According to PET-OMAD-S (machine-learned potential), Mo3Pb [Pm-3n] has a unit cell volume of 134.3 Å³, a number of formula units Z of 2 and a volume per atom of 16.79 Å³. At the DFT (r2SCAN) level, bcc Nb shows a unit cell volume (2 atoms) of 35.99 Å³ and a volume per atom of 17.99 Å³. At the PET-MAD-S 1.6 (machine-learned potential) level, L12 PtPd3 [Pm-3m] shows a cell volume V (Z = 1) of 59.98 Å³ and a volume per atom of 15.00 Å³. According to DFT (PBEsol), Sr2CuO3 [Immm] has a unit cell volume (12 atoms) of 171.3 Å³. According to MACE-MPA-0 (machine-learned potential), WP [P-6m2] has a volume of the conventional unit cell of 28.77 Å³ and a number of atoms in the cell of 2. At the GFN1-xTB (tight binding) level, Si4CGe3 [Amm2] shows a conventional cell volume of 315.1 Å³ and a number of atoms in the cell of 16. At the DFT (PBEsol) level, Sn3CdSSe3 [R3m] shows a volume of the unit cell (hexagonal axes) of 592.6 Å³ and a number of atoms in the cell of 24. At the DFT (r2SCAN) level, CsTlClI [P4mm] shows a unit cell volume of 186.9 Å³ and a number of atoms in the cell of 4. At the SevenNet-0 (machine-learned potential) level, B5P2BiSb2 [R3m] shows a unit cell volume (hexagonal axes) of 484.3 Å³ and a number of formula units Z of 3. According to DFT (PBEsol), In2AlBSb4 [Amm2] has a cell volume (Z = 2) of 456.9 Å³. At the DFT (r2SCAN) level, TaCu3Al2 [P63/mmc] shows a volume of the unit cell of 163.2 Å³ and a number of atoms in the cell of 12. According to PET-OMat-S (machine-learned potential), In2GaAl2P5 [Cm] has a unit cell volume of 457.6 Å³ and a number of formula units Z of 2. According to EAM (force field), Ag5Cu4 [I4/mmm] has a volume of the conventional unit cell of 271.6 Å³ and a number of formula units Z of 2. According to SevenNet-0 (machine-learned potential), Sc3Ga [I4/mmm] (remark: doubtful: it relaxed to a cell whose proportions differ from the given one's by over 8%) has a unit cell volume (8 atoms) of 170.4 Å³ and a volume per atom of 21.30 Å³. According to SevenNet-l3i5 (machine-learned potential), AlGa3Ge4O14 [P1] has a conventional cell volume of 272.6 Å³, a number of atoms in the cell of 22 and a volume per atom of 12.39 Å³. According to r2SCAN+rVV10, NaSnN [P63mc] has a unit cell volume (Z = 2) of 103.0 Å³. At the PET-OMat-S (machine-learned potential) level, Hf2ZrNb2N5 [R3m] shows a unit-cell volume (hexagonal axes) of 345.4 Å³, a number of formula units Z of 3 and a volume per atom of 11.51 Å³. At the optB88-vdW level, Zr4TiAg [P4/mmm] shows a unit cell volume (Z = 1) of 125.8 Å³ and a volume per atom of 20.97 Å³. At the DFT (PBE) level, fcc Rh shows a conventional cell volume (4 atoms) of 56.81 Å³. According to DFT (r2SCAN), Pb3S2Br2 [C2/m] has a unit-cell volume of 465.5 Å³ and a number of atoms in the cell of 14. According to BLYP, A15 V3Ga has a volume of the unit cell (Z = 2) of 113.8 Å³ and a volume per atom of 14.22 Å³. At the DFT (r2SCAN) level, CaTaIr2Al [I-4m2] shows a conventional cell volume of 192.5 Å³, a number of atoms in the cell of 10 and a volume per atom of 19.25 Å³. According to MACE-MPA-0 (machine-learned potential), Cd2OTe [I-42d] has a unit cell volume (Z = 4) of 392.7 Å³ and a volume per atom of 24.55 Å³. According to SevenNet-0 (machine-learned potential), ordered Mg0.5Zn0.5O [Pmn21] has a volume of the conventional unit cell of 98.48 Å³ and a number of atoms in the cell of 8. At the DFT (r2SCAN) level, Pd2ZnAl [Fm-3m] shows a cell volume V of 224.6 Å³ and a number of formula units Z of 4. According to PET-MAD-S 1.6 (machine-learned potential), K3Au3Sb2 [R-3m] has a unit cell volume (hexagonal axes) of 734.2 Å³ and a number of formula units Z of 3. At the optPBE-vdW level, Ba2PdCu [R3m] shows a unit cell volume (hexagonal axes) of 443.6 Å³, a number of formula units Z of 3 and a volume per atom of 36.97 Å³. According to hybrid DFT (HSE06), Co2MgSi [Immm] has a volume of the unit cell of 88.47 Å³ and a number of atoms in the cell of 8. According to vdW-DF-cx, spinel ZnIn2O4 [Fd-3m] has a cell volume of 730.2 Å³ and a number of formula units Z of 8. At the DFT (r2SCAN) level, cation-ordered rock-salt Li3NbO4 shows a unit cell volume of 592.0 Å³, a number of formula units Z of 8 and a volume per atom of 9.250 Å³. At the DFT (PBEsol) level, W2MoO6 [P-31m] shows a cell volume V of 96.84 Å³ and a number of formula units Z of 1. At the DFT (r2SCAN) level, MgMo2Se4 [Fd-3m] (remark: not the ground state) shows a unit cell volume of 1338 Å³ and a number of atoms in the cell of 56.